Simulation summary

- pyrochlore thulium titanate, interstitial O: r2SCAN with HSE06 band edges (remark: further charges may be stable; 4f levels left out) transition level ε(-2/0) measured from the VBM 1.05 eV, transition level ε(-2/0) measured down from the CBM 3.36 eV
- Nb2 O12 Y5 (C2/m), (001) biaxial strain, ε = +1%: DFT-PBEsol V/N 13.3 A^3/atom
- HgGaAlTe2Se2 (C2): r2SCAN+rVV10 conduction-band density-of-states effective mass 0.19 m_e, effective density of states in the conduction band at 300 K 2.1e+18 per cm³, gap to the next-higher conduction band 1.77 eV, hole effective mass mh* 0.42 m_e, m*_DOS,h 0.58 m_e, VB effective density of states at 300 K 1.1e+19 per cm³
- Ru5 Sc1 Zr4 (P4/mmm): DFT-r2SCAN unscreened Drude plasma energy 4.65 eV, smallest principal value of unscreened ħω_p 4.23 eV, lowest bulk plasmon energy 11.63 eV, solar absorptance αs (opaque) 45 %, visible light transmittance of a 10 nm film 24 %, spectral width of the hyperbolic regime 0.00 eV
- C24H8O6 (P21/c): r2SCAN+rVV10 dNN(C–H) 1.08 Å, dNN(C–O) 1.20 Å, smallest carbon–carbon separation d_min 1.38 Å
- Al1 As1 P1 Sc1 (R3m): DFT-r2SCAN D_calc 3.023 g/cc, nearest-neighbor distance averaged over all atoms 2.471 Å, unit-cell parameter a 4.076 Å, unit cell dimension c 40.74 Å, mean Sc-site bond distance (CN = 4) 2.557 Å
- Cs2Rb2IrO4 (C2/m): DFT-r2SCAN calculated band gap 0.93 eV
- A15 Nb3In, (100) surface plane, outermost layer half a plane of Nb, subsurface Nb2In: DFT-r2SCAN work function 3.92 eV
- C1 Nb1 P1 V1 (P63mc): DFT-r2SCAN worst-axis resistivity scaling figure of merit ρ0 × λ 13.4 ×10⁻¹⁶ Ω m²
- P1 Sb1 Si1 Zn1 (Cc): DFT-HSE06 calculated band gap 1.46 eV
- Ge1 La1 Pt1 Si2 (I4mm): DFT-r2SCAN occupation n_5d per La atom 2.1, mean energy of the filled lanthanum 5d states measured from the Fermi level -3.61 eV, occupation n_4f per La atom 0.2, mean energy of the filled lanthanum 4f states measured from the Fermi level -1.88 eV, occupation n_5d per Pt atom 8.9, mean energy of the filled platinum 5d states measured from the Fermi level -4.86 eV
- Li1 Ni1 Pa1 S3 (P21/m): DFT-r2SCAN electron mass parallel to the b-axis 7.7 m_e, electron effective mass along a 8.2 m_e, conduction-band effective mass normal to the (001) plane 18 m_e
- Al1 F5 Mn1 (Cmcm): r2SCAN+U average Bader volume of Mn 10.4 Å3, average Bader volume of Al 3.0 Å3, average Bader volume of F 14.2 Å3
- Cu3 Mg9 Sr1 (C2/m): DFT-r2SCAN formation energy from the elements -0.04 eV/atom
- Mn2 O7 Rb1 Ti2 (Imm2): r2SCAN+U mean Bader charge on rubidium atoms 0.86 e, mean Bader charge on manganese atoms 1.65 e, mean Bader charge on titanium atoms 2.31 e, mean Bader charge on oxygen atoms -1.25 e
- Ag1 O24 P6 Sn4 (P-1): DFT-r2SCAN occupation n_4d per Ag atom 9.5, centre of gravity of the occupied Ag 4d states with respect to the top of the valence band -2.24 eV, occupation n_5s per Sn atom 0.6, centre of gravity of the occupied Sn 5s states with respect to the top of the valence band -8.27 eV, occupation n_5p per Sn atom 0.9, centre of gravity of the occupied Sn 5p states with respect to the top of the valence band -5.67 eV
- Au1 K1 Se3 Th1 (Cmcm): r2SCAN+rVV10 energy above hull (E_hull) 7 meV atom⁻¹, atomization energy per atom 4.65 eV/atom, D_calc 7.03 g/cc, E_form (SOC) -1.452 eV/atom
- Ca4 N8 Ta3 Zn1 (R-3m): DFT-r2SCAN occupation n_3d per Zn atom 10, mean energy of the filled zinc 3d states measured from the Fermi level -6.99 eV, occupation n_5d per Ta atom 2.8, mean energy of the filled tantalum 5d states measured from the Fermi level -4.84 eV, occupation n_2p per N atom 4.5, mean energy of the filled nitrogen 2p states measured from the Fermi level -4.02 eV
- Mo1 N4 Ti2 V1 (P-6m2): DFT-r2SCAN D_calc 6.546 g/cc, nearest-neighbor distance averaged over all atoms 2.117 Å, unit-cell parameter a 2.838 Å, unit cell dimension c 10.86 Å, mean V-site bond distance (CN = 6) 2.086 Å
- calcium pyroniobate (Ca2Nb2O7) (Cmc21), hole carriers: HSE06 with spin–orbit coupling Seebeck coefficient α for a doping density of 1e+18/cm³ at 300 K 676 uV/K, Seebeck coefficient α for a doping density of 1e+19/cm³ at 300 K 478 uV/K, Seebeck coefficient α for a doping density of 1e+20/cm³ at 300 K 282 uV/K, Seebeck coefficient α for a doping density of 1e+21/cm³ at 300 K 93 uV/K
- Ba3 Si2 (P43212): DFT-r2SCAN C11 51.6 GPa, C12 18.6 GPa, C13 23.4 GPa, C33 60.1 GPa, C44 23.8 GPa, C66 10.1 GPa
- strontium metasilicate (SrSiO3) (R-3c): DFT-r2SCAN electric field gradient Vzz at Si -4.58 ×10²¹ V/m², EFG asymmetry (Si) 0.79
- SrH4O2Br2 (C2/m): DFT-HSE06 calculated band gap 6.13 eV
- film of RbCl (100) [Fm-3m] on TaON (100) [P21/c], coincidence cell 2: r2SCAN+rVV10 interface separation energy 0.361 J/m2, shortest interfacial contact distance 2.56 Å, interface dipole -1.13 eV